Hf2PdSb in P21/m; DFT (r2SCAN); E_above_hull 80 meV per atom; atomization energy per atom 5.43 eV per atom; DOS(E_F) 0.55 per eV per atom; γ_bare 5.20 mJ/(mol K²); volumetric mass density 11.75 g/cm^3; ΔE_f with SOC -0.592 eV per atom
Y4CaSb5 in #71; r²SCAN+rVV10; E_above_hull 34 meV per atom; atomization energy per atom 4.66 eV per atom; DOS(E_F) 0.26 per eV per atom; γ_bare 6.0 mJ/(mol K²); volumetric mass density 5.56 g/cm^3; ΔE_f with SOC -1.313 eV per atom
Ce2Cs5F12 in #12; r²SCAN+U; E_above_hull 11 meV per atom; DOS(E_F) 0.54 per eV per atom; γ_bare 24.3 mJ/(mol K²); volumetric mass density 4.66 g/cm^3
Ag4TeS5 in #87; DFT (r2SCAN); E_above_hull 56 meV per atom; atomization energy per atom 2.89 eV per atom; DOS(E_F) 0.41 per eV per atom; γ_bare 9.7 mJ/(mol K²); volumetric mass density 6.14 g/cm^3; ΔE_f with SOC -0.035 eV per atom
Ag2Zn5Ga5 in C2/m; DFT (r2SCAN); E_above_hull 105 meV per atom; atomization energy per atom 2.19 eV per atom; DOS(E_F) 0.31 per eV per atom; γ_bare 8.9 mJ/(mol K²); volumetric mass density 7.37 g/cm^3
Al6GaAg3 in #164; DFT (r2SCAN); E_above_hull 44 meV per atom; atomization energy per atom 3.28 eV per atom; DOS(E_F) 0.31 per eV per atom; γ_bare 7.3 mJ/(mol K²); volumetric mass density 5.60 g/cm^3
Co3W(PO4)6 in P1; r²SCAN+U; E_above_hull 117 meV per atom; DOS(E_F) 0.18 per eV per atom; γ_bare 14.3 mJ/(mol K²); volumetric mass density 3.47 g/cm^3; DOS at the Fermi level (SOC included) 0.18 per eV per atom
In3IrBa in #62; DFT (r2SCAN); E_above_hull 23 meV per atom; atomization energy per atom 3.74 eV per atom; DOS(E_F) 0.54 per eV per atom; γ_bare 6.30 mJ/(mol K²); volumetric mass density 8.63 g/cm^3; ΔE_f with SOC -0.468 eV per atom
Mn3YBa4O12 in #166; r²SCAN+U; E_above_hull 12 meV per atom; DOS(E_F) 0.55 per eV per atom; γ_bare 25.8 mJ/(mol K²); volumetric mass density 5.95 g/cm^3
Ti9S2 in #141; DFT (r2SCAN); E_above_hull 21 meV per atom; atomization energy per atom 5.02 eV per atom; DOS(E_F) 0.78 per eV per atom; γ_bare 20.1 mJ/(mol K²); volumetric mass density 4.64 g/cm^3
W2Co3P in P63/mmc; DFT (r2SCAN); E_above_hull 68 meV per atom; atomization energy per atom 5.74 eV per atom; DOS(E_F) 0.79 per eV per atom; γ_bare 11.16 mJ/(mol K²); volumetric mass density 13.74 g/cm^3; ΔE_f with SOC -0.148 eV per atom
Ga2Ir4MnMg in #123; DFT (r2SCAN); E_above_hull 0.0 meV per atom; atomization energy per atom 5.41 eV per atom; DOS(E_F) 0.37 per eV per atom; γ_bare 6.96 mJ/(mol K²); volumetric mass density 14.74 g/cm^3; ΔE_f with SOC -0.499 eV per atom
Zn2CoMg in #139; DFT (r2SCAN); E_above_hull 107 meV per atom; atomization energy per atom 2.36 eV per atom; DOS(E_F) 0.25 per eV per atom; γ_bare 2.32 mJ/(mol K²); volumetric mass density 6.46 g/cm^3
ZnAu2Sb in #12; DFT (r2SCAN); E_above_hull 109 meV per atom; atomization energy per atom 2.75 eV per atom; DOS(E_F) 0.35 per eV per atom; γ_bare 3.28 mJ/(mol K²); volumetric mass density 12.22 g/cm^3; ΔE_f with SOC -0.037 eV per atom
Mg2Au8Ge in Immm; DFT (r2SCAN); E_above_hull 67 meV per atom; atomization energy per atom 3.39 eV per atom; DOS(E_F) 0.29 per eV per atom; γ_bare 7.5 mJ/(mol K²); volumetric mass density 14.33 g/cm^3; ΔE_f with SOC -0.238 eV per atom
Sc4Hf3ZrN8 in R-3m; DFT (r2SCAN); E_above_hull 9 meV per atom; atomization energy per atom 7.06 eV per atom; DOS(E_F) 0.23 per eV per atom; γ_bare 8.5 mJ/(mol K²); volumetric mass density 8.27 g/cm^3; ΔE_f with SOC -2.105 eV per atom
PtZr2 in #62; DFT (r2SCAN); E_above_hull 16 meV per atom; atomization energy per atom 6.50 eV per atom; DOS(E_F) 0.77 per eV per atom; γ_bare 5.46 mJ/(mol K²); volumetric mass density 10.01 g/cm^3; ΔE_f with SOC -0.816 eV per atom
ScPdCuZn in F-43m; DFT (r2SCAN); E_above_hull 58 meV per atom; atomization energy per atom 3.88 eV per atom; DOS(E_F) 0.49 per eV per atom; γ_bare 4.60 mJ/(mol K²); volumetric mass density 7.65 g/cm^3
Ag2Y5 in #15; DFT (r2SCAN); E_above_hull 45 meV per atom; atomization energy per atom 3.91 eV per atom; DOS(E_F) 0.80 per eV per atom; γ_bare 13.16 mJ/(mol K²); volumetric mass density 5.45 g/cm^3
Y2Pt2Au in P4/mbm; DFT (r2SCAN); E_above_hull 17 meV per atom; atomization energy per atom 5.77 eV per atom; DOS(E_F) 0.53 per eV per atom; γ_bare 6.20 mJ/(mol K²); volumetric mass density 11.97 g/cm^3; ΔE_f with SOC -1.135 eV per atom
Ba3Cu2Ge4 in C2/m; DFT (r2SCAN); E_above_hull 29 meV per atom; atomization energy per atom 3.80 eV per atom; DOS(E_F) 0.65 per eV per atom; γ_bare 13.77 mJ/(mol K²); volumetric mass density 5.76 g/cm^3
W2Ti4C3P3 in #15; DFT (r2SCAN); E_above_hull 0.0 meV per atom; atomization energy per atom 6.54 eV per atom; DOS(E_F) 0.32 per eV per atom; γ_bare 9.0 mJ/(mol K²); volumetric mass density 7.63 g/cm^3; ΔE_f with SOC -0.888 eV per atom
Al4Ag2Mg3 in #12; DFT (r2SCAN); E_above_hull 120 meV per atom; atomization energy per atom 2.80 eV per atom; DOS(E_F) 0.28 per eV per atom; γ_bare 6.03 mJ/(mol K²); volumetric mass density 3.87 g/cm^3
ZnAg7 in #225; DFT (r2SCAN); E_above_hull 12 meV per atom; atomization energy per atom 2.70 eV per atom; DOS(E_F) 0.29 per eV per atom; γ_bare 5.52 mJ/(mol K²); volumetric mass density 10.08 g/cm^3